Formula & Symmetry & System & Functional & Remark & Result \\
\hline
SrTc$_2$N$_4$ & Cmm2 & - & DFT-r2SCAN & - & energy released on O$_2$ uptake 5.57 eV per molecule; first-step O$_2$ uptake by mass 14.1 % \\
Na2B3C3 & P-62m & species: O2 & DFT-r2SCAN & - & energy released on O$_2$ uptake 9.80 eV per molecule; first-step O$_2$ uptake by mass 5.6 % \\
LiInS$_2$ & Pm & - & DFT-r2SCAN & the crystal is unstable & energy released on O$_2$ uptake 4.70 eV per molecule \\
MgCoGe & Pnma & - & DFT-r2SCAN & - & energy released on O$_2$ uptake 11.04 eV per molecule; first-step O$_2$ uptake by mass 10.3 % \\
SrZrN2 & R-3m & - & DFT-r2SCAN & - & energy released on O$_2$ uptake 8.18 eV per molecule; first-step O$_2$ uptake by mass 5.8 % \\
CdCN$_2$ & R3m & - & r2SCAN+rVV10 & the crystal is unstable & energy released on O$_2$ uptake 5.08 eV per molecule \\
KSnAs & P6$_3$mc & - & r2SCAN+rVV10 & - & energy released on O$_2$ uptake 5.90 eV per molecule; first-step O$_2$ uptake by mass 8.7 % \\
HgTeS3 & Pnma & - & r2SCAN+rVV10 & the crystal is unstable & energy released on O$_2$ uptake 3.85 eV per molecule \\
RbInSe$_2$ & I4/mcm & species: O2, start: crystal & DFT-r2SCAN & the crystal is unstable & energy released on O$_2$ uptake 3.48 eV per molecule \\